Br6InLiZr [P-31c] | r²SCAN+rVV10 | field gradient's asymmetry (Zr): 0.00 | quadrupole coupling size (Zr): 2.02 MHz | highest NQR line (Zr): 0.605 MHz | field gradient Vzz (Br): 13.8 ×10²¹ V/m² | field gradient's asymmetry (Br): 0.41 | quadrupole coupling size (Br): 103 MHz
AuHf2Ir [P4/mmm] | r²SCAN | field gradient's asymmetry (Hf): 0.00